Calculated properties

crystal  space group  system  functional  remark  stable charge state for all Fermi levels in the gap [e]
InGaZnO4  P2/m  Al_Zn-Ga_Zn pair, compositionally ordered alloy  HSE06  shallow levels aren't counted  2
diamond cubic Si  -  P_Si  HSE06  shallow levels aren't counted  1
wurtzite GaN  P63mc  Cd on Ga's site next to interstitial Be  HSE06  shallow levels aren't counted  1
β-Ga2O3  -  Si_Ga  HSE06  shallow levels aren't counted  1
bixbyite In2O3  Ia-3  F_O-H_i pair  HSE06  shallow levels aren't counted  2